Computed values

GaSiS (R3̄m, No. 166) was studied in r2SCAN+rVV10, where its volume of the conventional unit cell (hexagonal axes, Z = 6) equals 382.5 Å³.